Compound & Space group & Functional & Cell volume [Å³] & Number of atoms in the cell \\
\hline
BaSrTiNbO6 & F-43m, #216 & DFT-PBE & 534.9 & 40 \\